Simulation summary

r²SCAN gives Hf$_{2}$TiPt in P4/mmm an absolute value of eQV_zz/h at the titanium nucleus of 26.3 MHz and a highest ν$_{NQR}$(Ti) of 5.64 MHz.